Computed values

## CdCa9O10 (space group Cmmm)
r²SCAN results
unit cell volume (40 atoms): 547.6 Å³
volume per atom: 13.69 Å³

## AuAgBaSe2 (space group Cmme)
GGA-PBEsol results
cell volume (20 atoms): 487.3 Å³
volume per atom: 24.36 Å³

## GaAlCr4 (space group P4/nmm)
HSE results
cell volume V: 146.2 Å³
number of formula units Z: 2

## In2Sb2SeTe5 (space group Cm)
GGA-PBEsol results
unit-cell volume: 595.3 Å³
number of formula units Z: 2

## AgCdF6 (space group P-1)
r2SCAN+rVV10 results
unit cell volume (Z = 1): 108.1 Å³
volume per atom: 13.51 Å³

## Hf2Si2PI (space group P4mm)
GGA-PBE results
volume of the conventional unit cell: 120.2 Å³
number of atoms in the cell: 6
volume per atom: 20.03 Å³

## GaPtBaGe2 (space group I4mm)
HSE results
cell volume V (Z = 2): 216.7 Å³

## CaPbTe2 (space group R-3m)
r²SCAN results
cell volume V (hexagonal axes): 407.3 Å³
number of formula units Z: 3

## Ir7OsSc8 (space group Pm-3m)
r²SCAN results
unit cell volume (Z = 1): 264.3 Å³

## TaTl2NaS4 (space group Ama2)
GGA-PBE results
conventional cell volume (32 atoms): 894.7 Å³
volume per atom: 27.96 Å³

## SnCu2Y2 (space group P2/m)
SevenNet-0 (machine-learned potential) results
cell volume (5 atoms): 106.6 Å³

## AgNiF2 (space group R-3m)
r²SCAN results
cell volume V (hexagonal axes, Z = 3): 185.9 Å³
volume per atom: 15.49 Å³

## ReB3 (space group R-3m)
HISS+SOC results
cell volume V (hexagonal axes): 213.2 Å³
number of formula units Z: 6
volume per atom: 8.883 Å³

## Sr3O2S (space group P-3m1)
MACE-MPA-0 (machine-learned potential) results
cell volume: 124.3 Å³
number of atoms in the cell: 6

## BN (space group Fm-3m)
GFN1-xTB (tight binding) results
unit-cell volume (8 atoms): 43.69 Å³
volume per atom: 5.462 Å³

## Zn2BaKSb4 (space group P4mm)
r2SCAN+rVV10 results
volume of the unit cell (8 atoms): 240.1 Å³
volume per atom: 30.01 Å³

## ordered AlP0.5As0.5 (space group P3m1)
PET-MAD-S 1.6+D3(BJ) (machine-learned potential) results
cell volume (4 atoms): 85.69 Å³
volume per atom: 21.42 Å³

## Al5IrCoTa (space group P1)
r²SCAN results
volume of the unit cell (Z = 3): 345.5 Å³

## PbCdO3 (space group R-3)
optB88-vdW results
cell volume (hexagonal axes, 30 atoms): 435.1 Å³

## ScGe2SbTe5 (space group P3m1)
DFT-LDA results
cell volume: 244.5 Å³
number of formula units Z: 1

## Mo2C8O2NCl4 (space group P2/m)
r2SCAN+rVV10 results
cell volume: 477.0 Å³
number of formula units Z: 2

## Sb2Se3 (space group Fdd2)
r²SCAN results
unit cell volume (Z = 8): 1208 Å³

## SrS3 (space group Aea2)
MACE-MPA-0 (machine-learned potential) results
unit-cell volume (Z = 4): 420.2 Å³

## CuSeO3 (space group P2_1/c)
r²SCAN results
volume of the conventional unit cell (Z = 8): 541.2 Å³
volume per atom: 13.53 Å³

## CuMg4Zn12Be2AlTe20 (space group I-4)
r²SCAN results
cell volume V (Z = 2): 2306 Å³
volume per atom: 28.83 Å³

## SiGe (space group P21)
GFN1-xTB (tight binding) results
cell volume V: 255.1 Å³
number of formula units Z: 6
volume per atom: 21.26 Å³

## CuNiCo2 (space group I-4m2)
GGA-PBEsol results
conventional cell volume (Z = 2): 84.97 Å³
volume per atom: 10.62 Å³

## Ga2Au2MgSr (space group P-3m1)
GGA-PBEsol results
unit-cell volume: 125.7 Å³
number of atoms in the cell: 6

## TiNb2O6 (space group C2/c)
GGA-PBEsol results
unit cell volume: 389.3 Å³
number of atoms in the cell: 36

## Ga4InNAs4 (space group R3m)
r²SCAN results
cell volume (hexagonal axes, 30 atoms): 636.0 Å³
volume per atom: 21.20 Å³

## Co5Nb3 (space group Cmmm)
r²SCAN results
unit cell volume (Z = 2): 216.6 Å³

## Rh6MgGe4 (space group P-6m2)
r²SCAN results
volume of the conventional unit cell: 165.6 Å³
number of formula units Z: 1